{"compound": "8H-SiC", "space_group": "No. 186", "system": "initial space group P63mc, form 2", "method": "r²SCAN", "energy per atom referenced to form 1 in space group P63mc [meV/atom]": 0.07}
{"compound": "4H-Ag", "space_group": "No. 194", "expt.": "Ag (Fm-3m): shear modulus = 29 GPa (polycrystal, cast block, average over directions, torsion), Young's modulus = 80 GPa (bulk)", "method": "GGA-PBEsol", "density of states within about 0.2 eV of the Fermi energy [states/eV per atom]": 0.273, "Fermi-surface average of vF [10⁵ m/s]": 13.58, "G_Hill [GPa]": 35.39, "polycrystalline Young's modulus (Hill) [GPa]": 96.57, "stiffness matrix element C11 [GPa]": 169.1, "stiffness matrix element C12 [GPa]": 103.2}
{"compound": "lead hafnium fluoride (PbHfF6)", "space_group": "No. 166", "method": "r²SCAN", "net spin moment [μB per atom]": 0.00}
{"compound": "Ag2Zr5Se11", "space_group": "C2/m", "method": "r2SCAN+rVV10", "calculated E_gap [eV]": 0.64}
{"compound": "Li5Al3Si2P2", "space_group": "No. 115", "method": "r²SCAN", "electron band mass [m₀]": 0.30}
{"compound": "ordered Mg0.5Cd0.5S", "space_group": "No. 156", "method": "HSE06@PBE", "calculated direct band gap [eV]": 2.969}
{"compound": "LaPdAs", "space_group": "P63/mmc", "method": "r²SCAN", "formation energy per atom [eV/atom]": -1.40}
{"compound": "defect chalcopyrite ZnAl2Te4", "method": "GGA-PBEsol", "compression modulus [GPa]": 34}
{"compound": "Mg-Tl compound MgTl2", "space_group": "No. 139", "method": "r²SCAN", "volume [Å³/atom]": 26.3}
{"compound": "gamma TiAl", "system": "pressure: 2 GPa", "method": "r²SCAN", "density of states within about 0.2 eV of the Fermi energy [states/eV per atom]": 0.788, "Fermi-surface average of vF [10⁵ m/s]": 4.124, "free-carrier plasma energy averaged over all directions [eV]": 5.038, "ħω_p,ab [eV]": 5.226, "Drude ħω_p (c-axis component) [eV]": 4.639, "bulk resistivity × MFP, directional mean [10⁻¹⁶ Ω m²]": 9.037}
{"compound": "titanium molybdenum aluminum carbide (TiMoAlC)", "space_group": "No. 186", "method": "MACE-MPA-0 (machine-learned potential)", "G_Hill [GPa]": 105.9, "polycrystalline Young's modulus (Hill) [GPa]": 269.2, "stiffness matrix element C11 [GPa]": 337.4, "stiffness matrix element C12 [GPa]": 138.7, "stiffness matrix element C13 [GPa]": 120.9, "stiffness matrix element C33 [GPa]": 329.3}
{"compound": "zirconium molybdenum carbide (ZrMoC)", "space_group": "No. 109", "method": "r²SCAN", "formation energy per atom [eV/atom]": -0.37}
{"compound": "GeC", "system": "sheet", "method": "GGA-PBE", "calculated E_gap [eV]": 2.12}
{"compound": "Na2(NO2)(NO3)", "space_group": "No. 5", "method": "r²SCAN", "formation energy per atom [eV/atom]": -0.94}
{"compound": "LaSnTaO6", "space_group": "P321", "method": "GGA-PBEsol", "net spin moment [μB per atom]": 0.00}
{"compound": "copper indium oxide (CuInO2)", "space_group": "No. 122", "method": "GGA-PBEsol", "lowest zone-center optical phonon frequency (negative if imaginary) [cm-1]": -53.42}